Computed values

Formula  Space group  Method  Result
orthorhombic NiCdGa  Amm2, orthorhombic  r2SCAN meta-GGA  conventional cell volume 203.4 Å³; number of atoms in the cell 12; volume per atom 16.95 Å³
tetragonal Nb2WMo  P4/mmm, tetragonal  DFT-LDA  conventional cell volume 64.00 Å³; number of formula units Z 1; volume per atom 16.00 Å³
orthorhombic TaCuAl  Imma, orthorhombic  r2SCAN+D3(BJ)  conventional cell volume (12 atoms) 169.1 Å³; volume per atom 14.09 Å³
tetragonal Th2SbN2  I4/mmm, tetragonal  r2SCAN+rVV10  conventional cell volume (10 atoms) 224.7 Å³